When Ti3W3Al2 (R32) is calculated with EAM (force field), the cell volume (hexagonal axes) is 417.2 Å³, the number of atoms in the cell is 24 and the volume per atom is 17.38 Å³. We ran r2SCAN on ZnHg$_{3}$S$_{2}$Se$_{2}$ (Cm) (remark: doubtful) and found that its unit cell volume is 417.2 Å³ and its number of formula units Z is 2.